Calculated properties

compound; functional; Fröhlich coupling α of the electrons; binding of the electrons' large polaron [meV]; mass of the electrons' large polaron [mₑ]; Fröhlich coupling α of the holes; binding of the holes' large polaron [meV]; mass of the holes' large polaron [mₑ]
α-SeO2; r2SCAN+rVV10; 1.83; 123.2; 1.026; 2.75; 187.8; 2.882